DFT results

Task: estimate the DFT (r2SCAN) result for orthorhombic Ga<sub>3</sub>Fe<sub>5</sub>Ge<sub>2</sub> (#63).
Answer: mean Bader charge (Fe) 0.08 e, mean Bader charge (Ga) 0.05 e and mean Bader charge (Ge) -0.28 e

Task: estimate the DFT (r2SCAN) result for Sc3CuGa5 (P-62m).
Answer: mean Bader charge (Sc) 1.49 e, mean Bader charge (Cu) -0.76 e and mean Bader charge (Ga) -0.74 e

Q: What does DFT (r2SCAN) give for La2Ni3Ir (R-3m)?
A: The mean Bader charge (La) is 1.23 e, the mean Bader charge (Ni) is -0.41 e and the mean Bader charge (Ir) is -1.24 e.

Q: What does DFT (r2SCAN) give for hexagonal RuCoTa (#194)?
A: The mean Bader charge (Ta) is 1.34 e, the mean Bader charge (Co) is -0.62 e and the mean Bader charge (Ru) is -0.72 e.

Q: What does r2SCAN+rVV10 give for BaCaMgSbP (Cmc21)?
A: The mean Bader charge (Ba) is 1.32 e, the mean Bader charge (Ca) is 1.40 e, the mean Bader charge (Mg) is 1.55 e, the mean Bader charge (Sb) is -2.12 e and the mean Bader charge (P) is -2.15 e.

Task: estimate the r2SCAN+rVV10 result for monoclinic Sr<sub>3</sub>S<sub>2</sub>I<sub>2</sub> (#12).
Answer: mean Bader charge (Sr) 1.53 e, mean Bader charge (S) -1.50 e and mean Bader charge (I) -0.79 e

Task: estimate the DFT (r2SCAN) result for Y6C3TeS2 (C2/m).
Answer: mean Bader charge (Y) 1.86 e, mean Bader charge (C) -2.29 e, mean Bader charge (Te) -1.32 e and mean Bader charge (S) -1.48 e

Q: What does DFT (r2SCAN) give for YPt2In (Amm2)?
A: The mean Bader charge (Y) is 1.81 e, the mean Bader charge (Pt) is -1.24 e and the mean Bader charge (In) is 0.67 e.